Q: What does rev-vdW-DF2 give for CoNiCl$_6$ [No. 162] (+2% [0001] uniaxial strain)?
A: The average Poisson strain is -0.237 %.